Calculated properties

| formula | method | unit cell volume (Z = 8) [Å³] | volume per atom [Å³] |
|---|---|---|---|
| grossular garnet Ca3Al2Si3O12 | r2SCAN+rVV10 | 1650 | 10.31 |